DFT results

The (10-12) surface of HgAs2O6 (P-31m) was studied in r²SCAN+rVV10, where its specific surface energy equals 0.85 J m-2. Ta2W(0 1 0) surface (#69) (6.9 Å thick) was studied in EAM (force field), where its specific surface energy equals 2.16 J m-2. The (100) surface of α-cristobalite-like CO2 (P41212) (8.2 Å film) was studied in PET-OMat-S (machine-learned potential), where its specific surface energy equals -0.68 J m-2. The (11-20) surface of HfSiC2 (R3m) (9.9 Å film) was studied in DFT-LDA (remark: doubtful: it includes the strain energy of another functional's geometry), where its specific surface energy equals 1.71 J m-2. The (112) surface of AcGaSi (I41md) was studied in r2SCAN meta-GGA, where its specific surface energy equals 0.84 J m-2. AsB4P3(2 1 1) surface (#121) was studied in r2SCAN meta-GGA, where its specific surface energy equals 1.97 J m-2. Within r²SCAN+D3(BJ)-ATM, InN5Sc4(1 1 0) surface (#139) (9.1 Å thick) is found to have a specific surface energy of 1.44 J m-2. Within GGA-PBE, rock-salt BiY(0 0 1) surface (15.8 Å thick) is found to have a specific surface energy of 0.47 J m-2. Within GGA-PBE, AuCa3(0 1 0) surface (#62) is found to have a specific surface energy of 0.49 J m-2. Within r²SCAN+rVV10, the (10-10) surface of PtPb (P63/mmc) is found to have a specific surface energy of 0.97 J m-2. ClFSr(11-20) surface (#194) (6.2 Å thick) was studied in GGA-PBEsol, where its specific surface energy equals 0.61 J m-2. Within GGA-PBE, HfO4Si(0 1 0) surface (#65) (6.6 Å thick) is found to have a specific surface energy of 0.91 J m-2. Within r2SCAN meta-GGA, the (0001) surface of BaIrBe2 (R-3m) (another cut) is found to have a specific surface energy of 0.90 J m-2. CuPdSn2(0 1 0) surface (#58) (10.6 Å thick) was studied in GGA-PBE, where its specific surface energy equals 0.80 J m-2. Mg2Si2Sm(0 0 1) surface (#123) was studied in r2SCAN meta-GGA, where its specific surface energy equals 1.15 J m-2. CuGeP2(0 0 1) surface (#122) was studied in r2SCAN meta-GGA, where its specific surface energy equals 0.84 J m-2.